First-principles data

LDA run on CaZr2Ir2 intermetallic [I4/mmm] finished: unit cell volume = 212.8 Å³, number of atoms in the cell = 10, volume per atom = 21.28 Å³
r2SCAN run on lead sulfide (PbS2) [I4/mcm] finished: unit cell volume = 285.9 Å³, number of atoms in the cell = 12
LDA run on Y2TeSe3 [P-4m2] finished: unit cell volume = 139.0 Å³, number of formula units Z = 1, volume per atom = 23.17 Å³
r²SCAN+rVV10 run on molybdenum oxide (MoO3) [Pm] finished: unit cell volume = 270.0 Å³, number of atoms in the cell = 20
TM run on B2 RuAl [Pm-3m] finished: unit cell volume (Z = 1) = 26.44 Å³, volume per atom = 13.22 Å³
MS-B86bl run on VNbCSn [P-6m2] finished: unit cell volume = 116.4 Å³, number of formula units Z = 2
r²SCAN+rVV10 run on gold tantalum selenide (AuTaSe) [C2/m] finished: unit cell volume (Z = 28) = 1619 Å³
r2SCAN run on SnCd5S5Te [P3m1] finished: unit cell volume (Z = 1) = 270.0 Å³, volume per atom = 22.50 Å³
r2SCAN run on Y2Sn intermetallic [Pnma] finished: unit cell volume (Z = 4) = 340.2 Å³
PBE run on Cs2MoTlF6 [Fm-3m] finished: unit cell volume = 874.1 Å³, number of atoms in the cell = 40
r²SCAN+rVV10 run on lead hafnium oxide (PbHfO3) [R3c] finished: unit cell volume (hexagonal axes, Z = 6) = 420.6 Å³
r2SCAN run on rubidium lithium phosphide (RbLi2P) [Pmmn] finished: unit cell volume (8 atoms) = 187.0 Å³